With r2SCAN meta-GGA, we obtain for cubic SnTi3 (Pm-3m) (biaxially strained by +1.2% in the (110) plane) a density ρ of 5.973 g/cc, a mean NN distance of 2.917 Å, a shortest Sn–neighbor distance in the first coordination shell of 2.917 Å, a distance from tin to the furthest atom in its first coordination sphere of 2.973 Å and a relative change in the (110) interplanar spacing of -0.691 %. As measured, unstrained SnTi3 (P63/mmc) has a density of 6 g/cm³.

Calculations on monoclinic ordered Mg0.5Hg0.5O (C2/c) with r2SCAN meta-GGA yield a closest Hg–O contact distance of 2.01 Å and a closest Mg–O contact distance of 2.09 Å.

Calculations on a film of Y2O3(110) on Si(110) with r2SCAN+rVV10 yield a work of separation per unit area of 2.04 J m-2, a minimum distance across the interface d_min of 1.71 Å and a potential step due to the interface dipole of -3.42 eV.

With r2SCAN+U, we obtain for MnF4 (I41/a) an energy separation to the next valence band of the same spin of 0.00 eV.

Calculations on orthorhombic AuPtSc2 (Pmc2_1) with r2SCAN meta-GGA yield a bare intraband plasma frequency ħω_p of 3.40 eV, a smallest principal Drude plasma energy ħω_p of 2.81 eV, a lowest volume plasmon energy Ep of 11.96 eV, an absorptance averaged over the solar spectrum in the opaque limit of 44 %, a light transmittance τv of a 10 nm layer of 32 % and an energy width ΔE of the hyperbolic window of 0.00 eV.

Calculations on a substitutional carbon impurity at the arsenic site in monoclinic Al2CaBa2As4 (C2/m) (4i site, fractional coordinates 0.21, 0, 0.18, growth regime where this defect forms most readily) with r2SCAN+rVV10 with HSE06 band edges yield a formation energy for EF in the middle of the band gap of 2.10 eV.

Calculations on monoclinic TaInNiSe3 (P2_1/m) with r2SCAN meta-GGA yield a volume of 23 Å3/atom.

With r2SCAN meta-GGA, we obtain for rhombohedral Sc3PdNa3O8 (R-3m) a Sc quadrupolar coupling constant CQ (absolute value) of 19.4 MHz and a position of the highest-frequency peak in the scandium NQR spectrum of 4.16 MHz.

With r2SCAN meta-GGA, we obtain for Li as an interstitial at the interface of Ge on Si(001) (1.69×10¹⁴ per cm²) a segregation energy from bulk Si of 0.00 eV, a segregation energy from bulk Ge of -0.10 eV and a transfer energy from bulk Si to bulk Ge of 0.11 eV.

With r2SCAN+rVV10 shifted to the HSE06 gap, we obtain for monoclinic LaCaO2I (P2_1/m) a RI (long-wavelength limit) of 1.95, an ion-clamped dielectric constant of 3.82, a refractive index at 589 nm of 2.00, a static electronic birefringence of 0.067, an optical birefringence at 589 nm of 0.073 and an Abbe value of 29.

Calculations on tetragonal ordered Mg0.5Hg0.5PbAs2 (I-4) (biaxially strained by +0.5% in the (001) plane) with TM yield a total energy per atom referenced to zero strain of 0.210 meV/atom and an average in-plane stress (σxx + σyy)/2 (tensile > 0) of 0.231 GPa.

Calculations on tetragonal AgZrHf (P4/mmm) with r2SCAN meta-GGA yield a lattice parameter a of 3.229 Å, a c-axis length of 11.98 Å, a density ρ of 10.04 g/cc and a mean NN distance of 3.011 Å.